TaNb2CN2 (Immm) by DFT-PBE => unit cell volume 132.0 Å³, number of atoms in the cell 12
pseudobrookite MgTi₂O₅ by rigid-ion Morse (force field) => unit cell volume (Z = 4) 372.8 Å³
ClBr (No. 14) by r²SCAN+D3(BJ) => unit cell volume 255.0 Å³, number of atoms in the cell 8
CaZnF₂I₂ (No. 166) by DFT-PBE => unit cell volume (hexagonal axes, 18 atoms) 627.2 Å³
TlAgZn7Be7S16 (Cm) by r²SCANh => unit cell volume (64 atoms) 1144 Å³
NiReF₆ (No. 201) by r²SCAN+U => unit cell volume (Z = 4) 431.0 Å³
InGa₂As₃ (No. 44) by DFT-PBE => unit cell volume 308.4 Å³, number of atoms in the cell 12
LaCl₃ (No. 194) by SevenNet-0 (machine-learned potential) => unit cell volume 197.2 Å³, number of atoms in the cell 8
InGaAsSb (No. 160) by DFT-PBE => unit cell volume (hexagonal axes, 12 atoms) 357.8 Å³, volume per atom 29.82 Å³
Al₆PAs₃Sb₂ (No. 25) by PBEsol+D3 => unit cell volume 291.9 Å³, number of formula units Z 1
GaAlBSb3 (Cm) by rev-vdW-DF2 => unit cell volume 589.1 Å³, number of formula units Z 4, volume per atom 24.55 Å³
TlCuCoWO₆ (No. 1) by r²SCAN+U => unit cell volume 277.2 Å³, number of formula units Z 2
MgSiSbAs (I212121) by DFT (r2SCAN) => unit cell volume (16 atoms) 425.7 Å³
AgAlO₂ (No. 33) by DFT (r2SCAN) => unit cell volume (16 atoms) 203.7 Å³
Pb₂NbO₂(SeO₃)₂Br (No. 4) by DFT (r2SCAN) => unit cell volume 476.6 Å³, number of formula units Z 2
wurtzite CdS (P63mc) by DFT-PBE => unit cell volume 103.7 Å³, number of atoms in the cell 4